We ran DFT (r2SCAN) on Sc4NbRh5 [P4/mmm] and found that its distance to the convex hull is 51 meV atom⁻¹, its cohesion energy is 5.87 eV/atom, its Fermi-level density of states is 0.59 per eV per atom, its Sommerfeld constant without mass enhancement is 13.8 mJ/(mol K²) and its volumetric mass density is 7.98 g/cm^3.
When Pd14AgZn [Amm2] is calculated with DFT (r2SCAN), the distance to the convex hull is 27 meV atom⁻¹, the cohesion energy is 3.93 eV/atom, the Fermi-level density of states is 1.03 per eV per atom, the Sommerfeld constant without mass enhancement is 38.9 mJ/(mol K²) and the volumetric mass density is 11.51 g/cm^3.
When Ni2CoSi [P4/mmm] is calculated with DFT (r2SCAN), the distance to the convex hull is 69 meV atom⁻¹, the cohesion energy is 5.00 eV/atom, the Fermi-level density of states is 0.32 per eV per atom, the Sommerfeld constant without mass enhancement is 3.00 mJ/(mol K²) and the volumetric mass density is 8.13 g/cm^3.
When Mn2Ni9As [P4/mmm] is calculated with DFT (r2SCAN), the distance to the convex hull is 14 meV atom⁻¹, the cohesion energy is 4.45 eV/atom, the Fermi-level density of states is 0.54 per eV per atom, the Sommerfeld constant without mass enhancement is 15.4 mJ/(mol K²) and the volumetric mass density is 8.81 g/cm^3.
When BaIn2GaGe [Imm2] is calculated with DFT (r2SCAN), the distance to the convex hull is 84 meV atom⁻¹, the cohesion energy is 3.13 eV/atom, the Fermi-level density of states is 0.22 per eV per atom, the Sommerfeld constant without mass enhancement is 2.65 mJ/(mol K²) and the volumetric mass density is 6.30 g/cm^3.
We ran r2SCAN+rVV10 on Ag3ReI2Cl6 [C2/m] and found that its distance to the convex hull is 11 meV atom⁻¹, its cohesion energy is 3.01 eV/atom, its Fermi-level density of states is 0.33 per eV per atom, its Sommerfeld constant without mass enhancement is 9.4 mJ/(mol K²), its volumetric mass density is 5.27 g/cm^3 and its formation energy with SOC is -0.645 eV/atom.
We ran r2SCAN+rVV10 on NbWTe4 [Cm] and found that its distance to the convex hull is 18 meV atom⁻¹, its cohesion energy is 4.51 eV/atom, its Fermi-level density of states is 0.38 per eV per atom, its Sommerfeld constant without mass enhancement is 5.40 mJ/(mol K²), its volumetric mass density is 8.34 g/cm^3 and its formation energy with SOC is -0.304 eV/atom.
When CaAu2InAl [P4/nmm] is calculated with DFT (r2SCAN), the distance to the convex hull is 4 meV atom⁻¹, the cohesion energy is 3.63 eV/atom, the Fermi-level density of states is 0.38 per eV per atom, the Sommerfeld constant without mass enhancement is 4.50 mJ/(mol K²), the volumetric mass density is 8.78 g/cm^3 and the formation energy with SOC is -0.671 eV/atom.
We ran DFT (r2SCAN) on FeNiB [Ima2] and found that its distance to the convex hull is 51 meV atom⁻¹, its cohesion energy is 5.38 eV/atom, its Fermi-level density of states is 0.47 per eV per atom, its Sommerfeld constant without mass enhancement is 3.33 mJ/(mol K²) and its volumetric mass density is 7.80 g/cm^3.
When HfTi2ZnN [P4/mmm] is calculated with DFT (r2SCAN), the distance to the convex hull is 67 meV atom⁻¹, the cohesion energy is 5.33 eV/atom, the Fermi-level density of states is 0.52 per eV per atom, the Sommerfeld constant without mass enhancement is 6.20 mJ/(mol K²), the volumetric mass density is 7.99 g/cm^3 and the formation energy with SOC is -0.929 eV/atom.
When Y5Sb4 [P63/mcm] is calculated with r2SCAN+rVV10, the distance to the convex hull is 117 meV atom⁻¹, the cohesion energy is 4.82 eV/atom, the Fermi-level density of states is 0.72 per eV per atom, the Sommerfeld constant without mass enhancement is 15.21 mJ/(mol K²), the volumetric mass density is 6.43 g/cm^3 and the formation energy with SOC is -1.160 eV/atom.
We ran DFT (r2SCAN) on Pt2SnSi2 [P63/mmc] and found that its distance to the convex hull is 0.0 meV atom⁻¹, its cohesion energy is 5.37 eV/atom, its Fermi-level density of states is 0.27 per eV per atom, its Sommerfeld constant without mass enhancement is 3.15 mJ/(mol K²), its volumetric mass density is 10.64 g/cm^3 and its formation energy with SOC is -0.564 eV/atom.
When SrZn2Al2 [P4/mmm] is calculated with DFT (r2SCAN), the distance to the convex hull is 34 meV atom⁻¹, the cohesion energy is 2.68 eV/atom, the Fermi-level density of states is 0.28 per eV per atom, the Sommerfeld constant without mass enhancement is 3.35 mJ/(mol K²) and the volumetric mass density is 4.44 g/cm^3.
When Sc2Ni5GaB2 [P4/mbm] is calculated with DFT (r2SCAN), the distance to the convex hull is 53 meV atom⁻¹, the cohesion energy is 5.18 eV/atom, the Fermi-level density of states is 0.66 per eV per atom, the Sommerfeld constant without mass enhancement is 15.5 mJ/(mol K²) and the volumetric mass density is 6.85 g/cm^3.
When Sc6Ru5Au [Immm] is calculated with DFT (r2SCAN), the distance to the convex hull is 0.0 meV atom⁻¹, the cohesion energy is 5.59 eV/atom, the Fermi-level density of states is 0.55 per eV per atom, the Sommerfeld constant without mass enhancement is 15.5 mJ/(mol K²), the volumetric mass density is 8.07 g/cm^3 and the formation energy with SOC is -0.671 eV/atom.
When Ti8Mo2Fe [C2/m] is calculated with DFT (r2SCAN), the distance to the convex hull is 109 meV atom⁻¹, the cohesion energy is 4.84 eV/atom, the Fermi-level density of states is 0.92 per eV per atom, the Sommerfeld constant without mass enhancement is 23.9 mJ/(mol K²) and the volumetric mass density is 5.86 g/cm^3.